Simulation summary

r2SCAN+U predicts that manganese tungsten oxide (Mn3WO6) (R-3) has a Λ50 (r2SCAN+U phonon BTE, 300 K) of 15.9 nm, a relative weight of four-phonon processes in the scattering of heat-conducting phonons at 300 K (r2SCAN+U Boltzmann transport) of 10.0 % and a r2SCAN+U isotope effect P = κ_pure/κ_nat − 1 on the lattice thermal conductivity at 300 K of 0.03 %.

r2SCAN+U predicts that Fe3MnO16P4 (Pc) has a Λ50 (r2SCAN+U phonon BTE, 300 K) of 36.7 nm and a relative weight of four-phonon processes in the scattering of heat-conducting phonons at 300 K (r2SCAN+U Boltzmann transport) of 6.0 %.